Calculated properties

EuGa2I6 [No. 146] | r2SCAN+rVV10 | calculated monolayer bandgap Eg 1.08 eV | calculated single-layer minimum direct Eg (same spin channel) 1.11 eV | calculated monolayer bandgap with SOC 0.80 eV
C4H7LiO2 [P21/c] | DFT-HSE06 | calculated monolayer bandgap Eg 6.65 eV
PdSe2 [Pbca] | DFT-HSE06 | calculated monolayer bandgap Eg 2.27 eV
Ca2LaIr [No. 38] | r2SCAN+rVV10 | calculated monolayer bandgap Eg 0.00 eV
NiMnS4 [No. 12] | DFT-HSE06 | calculated monolayer bandgap Eg 0.74 eV
NaPH2Se2 [No. 12] | DFT-HSE06 | calculated monolayer bandgap Eg 3.79 eV
HgInSI [P3m1] | r2SCAN+rVV10 | calculated monolayer bandgap Eg 1.47 eV | calculated monolayer bandgap with SOC 1.18 eV
SrGe2P2 [No. 166] | DFT-HSE06 | calculated monolayer bandgap Eg 1.23 eV